First-principles data

[DFT (r2SCAN)] tetragonal Pu2Ti2O5Se2 (I4/mmm): net moment = 0.91 μB/atom
[r2SCAN+SOC] tetragonal Ba(OH)Br·2H2O (P4/nmm), n-type conduction: Seebeck coefficient at 900 K (doping 1e+18 per cm³) = -603 μV/K, Seebeck coefficient at 900 K (doping 1e+19 per cm³) = -405 μV/K, Seebeck coefficient at 900 K (doping 1e+20 per cm³) = -212 μV/K, Seebeck coefficient at 900 K (doping 1e+21 per cm³) = -58 μV/K
[HSE06+SOC] tetragonal CaC4O4 (I41/amd), free holes (remark: The holes are so heavy that they may hop rather than move in bands, which the calculation assumes): Seebeck coefficient at 900 K (doping 1e+18 per cm³) = 851 μV/K, Seebeck coefficient at 900 K (doping 1e+19 per cm³) = 652 μV/K, Seebeck coefficient at 900 K (doping 1e+20 per cm³) = 454 μV/K, Seebeck coefficient at 900 K (doping 1e+21 per cm³) = 254 μV/K
[r2SCAN+rVV10] monoclinic AgHgS (C2/m): energy of formation = -0.14 eV/atom
[r2SCAN+rVV10] Cs2MnP2Se6 (P21/c): elastic constant (C46) = 0.7 GPa
[HSE06+BSE] RbAgF2 (R-3m): binding energy of the lowest direct exciton = 2.820 eV, energy of the lowest bright exciton = 3.425 eV
[r2SCAN+D3(BJ)] rhombohedral ordered GaTe0.5Se0.25S0.25 (R3m): bulk modulus = 29 GPa
[r2SCAN+U] AgMnAs2O7 (C2): net moment = 0.00 μB/atom
[r2SCAN+D4] monoclinic Bi2AsS2 (C2/m): barrier to sliding = 6.77 meV/Å²
[DFT (r2SCAN)] MnIrZnGa (F-43m): mean Bader basin volume (Mn) = 11.1 Å³, mean Bader basin volume (Ir) = 20.8 Å³, mean Bader basin volume (Zn) = 11.3 Å³, mean Bader basin volume (Ga) = 12.3 Å³
[r2SCAN and r2SCAN+rVV10] tetragonal CuAlSnSe4 (I-4) (remark: signs depend on the cell's orientation): ions' part of the Pockels coefficient (r41) = -1.07 pm/V, ions' part of the Pockels coefficient (r63) = -0.23 pm/V, ions' part of the Pockels coefficient (r51) = -0.31 pm/V, ions' part of the Pockels coefficient (r13) = 0.21 pm/V
[r2SCAN+rVV10] orthorhombic LaIn2Bi2 (Cmcm): states at Fermi level with spin-orbit coupling = 0.46 per eV per atom
[DFT (r2SCAN)] tetragonal MgIn4 (I4/m): field gradient Vzz (Mg) = 0.12 ×10²¹ V/m², field gradient's asymmetry (Mg) = 0.00, quadrupole coupling size (Mg) = 0.554 MHz, highest NQR line (Mg) = 0.166 MHz, field gradient Vzz (In) = 2.71 ×10²¹ V/m², field gradient's asymmetry (In) = 0.23
[DFT (LDA)] orthorhombic CBr3F (Pnma), at 6 GPa (remark: doubtful): mean electron mass = 1.52 m_e
[DFT (r2SCAN)] Pd5Au2O8 (C222): volume = 13.2 Å³/atom
[DFT (r2SCAN)] tetragonal BaCo2GeAs (I4mm): energy of formation = -0.48 eV/atom
[DFT (PBEsol)] MgSrNF (R3m): energy of formation = -1.73 eV/atom
[DFT (r2SCAN)] monoclinic Y5Ge2O12 (C2/m), neutral Y-site vacancy, Wyckoff position 4i (0.31, 0, 0.66), Y-rich limit: defect formation energy = 11.41 eV
[DFT (r2SCAN)] tetragonal Sc3Ir5Si2 (P4/mbm): permittivity at 633 nm (ε1) = 8.5, permittivity at 633 nm (ε2) = 15
[PBEsol+SOC] ScPd2Sb (Immm): calculated band gap = 0.00 eV
[DFT (r2SCAN)] tetragonal Sr4In2N (I41/amd): percent change of axes for 1 percent of volume (a) = 0.30, percent change of axes for 1 percent of volume (c) = 0.41
[DFT (r2SCAN)] MoRh16Pt7 (Cm): energy of formation = -0.07 eV/atom
[DFT (r2SCAN)] hexagonal HfPt2Zn3 (P6/mmm): colour CIELAB (L*) = 76, colour CIELAB (a*) = 6, colour CIELAB (b*) = 1, colour CIELAB (C*) = 6
[r2SCAN with HSE06 band edges] trigonal BaSr2O3 (P-3m1), N substitutional on O, Wyckoff 2d, x = 1/3, y = 2/3, z = 0.82, chemical potentials most favourable to this defect (remark: further charges may be stable): formation energy with Fermi level in mid gap = 1.29 eV
[DFT (r2SCAN)] monoclinic Y5Ni2 (C2/c): electrons per atom (filled shells, Y 4d) = 2.1, band centre from the Fermi level (filled shells, Y 4d) = -1.39 eV, electrons per atom (filled shells, Ni 3d) = 8.9, band centre from the Fermi level (filled shells, Ni 3d) = -2.06 eV
[B3LYP] cubic PtAs2 (Pa-3): calculated band gap = 0.61 eV; vs experiment: band gap = 0.8 eV (thermal gap)
[DFT (r2SCAN)] tetragonal ScHfAl2 (P4/mmm): unscreened plasma energy of free electrons = 4.60 eV, least unscreened plasma energy over polarisations = 4.19 eV, lowest plasmon = 15.78 eV, sunlight absorbed by an opaque piece = 43 %, daylight through a 10 nm film = 25 %, width of hyperbolic range = 0.00 eV
[hybrid DFT (HSE06)] Sc4CuC2Sb (P-6m2), Ge substituting for Sb, 1 in 4 (remark: doubtful: the cells may differ in a second way, such as a distortion that only some of them made, so their differences needn't come from the stated change): substitution energy = 0.26 eV
[DFT (r2SCAN)] rhombohedral Mg2Pd4AuBi (R-3m): states at the Fermi level = 0.35 per eV per atom
[r2SCAN+rVV10] rhombohedral C6H18Cr2N12 (R-3), uniaxial strain ∥ [1-100]: +1.6%: largest spin moment on one atom = 2.697 μB, energy relative to the unstrained cell = 0.198 meV/atom, uniaxial stress, positive in tension = 0.418 GPa
[HSE06 (on a learned potential's structures, which DFT didn't relax again where its forces were small, with any size correction from that potential's own relaxations, and in HSE06's lattice)] cubic NaBaScWO6 (F-43m), ion: Cu, by: interstitial, directions: 1: migration barrier for interstitial Cu along the easiest path, by HSE06 = 2.44 eV
[hybrid DFT (HSE06)] tetragonal TaAgAl (I4mm): lowest optical phonon at the zone centre (negative if imaginary) = 99.43 cm⁻¹